Compound, Space group, Functional, Ti3Ni4Si4–Zr3Ni4Si4 mixing energy (Immm endmembers as reference) [meV/atom]
Zr2TiNi4Si4, Imm2, DFT-PBEsol, -4.833